Sr2P2S6 in P2_1/c, substitutional As impurity at the S site, site 4e at 0.28 0.69 0.96
functional: r2SCAN with HSE06 band edges
number of unpaired electrons in the +3 charge state: 0.00
number of unpaired electrons in the +2 charge state: 1
number of unpaired electrons in the +1 charge state: 0.00
number of unpaired electrons in the 0 charge state: 1
number of unpaired electrons in the -1 charge state: 0.00

BaHI3O9 in P2_1/c, O vacancy, site 4e at 0.23 0.63 0.49
functional: r2SCAN with HSE06 band edges
remark: further charges may be stable
number of unpaired electrons in the +2 charge state: 0.00
number of unpaired electrons in the +1 charge state: 1
number of unpaired electrons in the 0 charge state: 0.00

lead tetraborate (PbB4O7) in Pmn2_1, B vacancy, site 4b at 0.25 0.82 0.97
functional: r2SCAN with HSE06 band edges
remark: further charges may be stable
number of unpaired electrons in the +3 charge state: 0.00
number of unpaired electrons in the +1 charge state: 0.00
number of unpaired electrons in the -1 charge state: 0.00
number of unpaired electrons in the -2 charge state: 1
number of unpaired electrons in the -3 charge state: 0.00

Zn2TaN3 in Cmc21, Ta on Zn's site
functional: r2SCAN with HSE06 band edges
number of unpaired electrons in the +3 charge state: 0.00
number of unpaired electrons in the +2 charge state: 1
number of unpaired electrons in the +1 charge state: 0.00
number of unpaired electrons in the 0 charge state: 1
number of unpaired electrons in the -1 charge state: 0.00

silver metaborate (AgBO2) in Cc, substitutional Ge impurity at the B site
functional: r2SCAN with HSE06 band edges
remark: further charges may be stable
number of unpaired electrons in the 0 charge state: 1
number of unpaired electrons in the -1 charge state: 0.00

Ba2SrO3 in Immm, substitutional Li impurity at the Sr site
functional: r2SCAN with HSE06 band edges
number of unpaired electrons in the +1 charge state: 0.00
number of unpaired electrons in the 0 charge state: 1
number of unpaired electrons in the -1 charge state: 0.00

C3A (Ca3Al2O6) in I4/mmm, Ca self-interstitial
functional: r2SCAN with HSE06 band edges
remark: further charges may be stable
number of unpaired electrons in the +2 charge state: 0.00
number of unpaired electrons in the +1 charge state: 1
number of unpaired electrons in the 0 charge state: 0.00

Al2MoO6 in P4_2/mnm, substitutional N impurity at the O site, site 8j at 0.3 0.3 0.33
functional: r2SCAN with HSE06 band edges
number of unpaired electrons in the +3 charge state: 0.00
number of unpaired electrons in the +1 charge state: 0.00
number of unpaired electrons in the 0 charge state: 1
number of unpaired electrons in the -1 charge state: 0.00

silver metasilicate (Ag2SiO3) in P2_12_12_1, substitutional N impurity at the O site, site 4a at 0.2 0.65 0.71
functional: r2SCAN with HSE06 band edges
number of unpaired electrons in the +1 charge state: 2
number of unpaired electrons in the 0 charge state: 1
number of unpaired electrons in the -1 charge state: 0.00

Ca2CuZn2P3 in P6_3/mmc, Zn-on-Cu antisite defect
functional: r2SCAN with HSE06 band edges
number of unpaired electrons in the +1 charge state: 0.00
number of unpaired electrons in the 0 charge state: 1

Y3ONS2 in C2/m, Eu on Y's site, site 4i at 0.2 0 0.67
functional: r2SCAN with HSE06 band edges
number of unpaired electrons in the 0 charge state: 6
number of unpaired electrons in the -1 charge state: 7

laurionite-type barium hydroxide iodide, substitutional N impurity at the O site
functional: r2SCAN+rVV10 with HSE06 band edges
number of unpaired electrons in the +2 charge state: 1
number of unpaired electrons in the +1 charge state: 0.00
number of unpaired electrons in the 0 charge state: 1
number of unpaired electrons in the -1 charge state: 0.00

Sr2BiV3O11 in P-1, O vacancy, site 2i at 0.47 0.66 0.41
functional: r2SCAN with HSE06 band edges
remark: further charges may be stable
number of unpaired electrons in the +2 charge state: 0.00
number of unpaired electrons in the +1 charge state: 1

orthorhombic dibarium silicate in Pnma, Ba self-interstitial
functional: r2SCAN with HSE06 band edges
remark: further charges may be stable
number of unpaired electrons in the +2 charge state: 0.00
number of unpaired electrons in the +1 charge state: 1

InGaAs2 in I-42d, Ni on Ga's site
functional: r2SCAN+rVV10 with HSE06 band edges
number of unpaired electrons in the 0 charge state: 3
number of unpaired electrons in the -1 charge state: 2

Y(CN2)F in P2_1/m, substitutional S impurity at the N site, site 2e at 0.56 0.25 0.78
functional: r2SCAN with HSE06 band edges
number of unpaired electrons in the +1 charge state: 0.00
number of unpaired electrons in the 0 charge state: 1
number of unpaired electrons in the -1 charge state: 0.00